{"formula": "CdTaS₂", "sg": "P6₃/mmc", "xc": "rev-vdW-DF2", "volume of the conventional unit cell [Å³]": 164.6, "number of formula units Z": 2}
{"formula": "HfZrSn", "sg": "P4/nmm", "xc": "PET-MAD-S 1.6 (machine-learned potential)", "volume of the conventional unit cell (6 atoms) [Å³]": 136.6}
{"formula": "NbS₂", "sg": "P6̄m2", "xc": "r2SCAN+D3(BJ)", "volume of the conventional unit cell [Å³]": 231.7, "number of formula units Z": 4, "volume per atom [Å³]": 19.31}
{"formula": "purple gold (AuAl₂)", "xc": "r²SCAN", "volume of the conventional unit cell [Å³]": 216.7, "number of atoms in the cell": 12}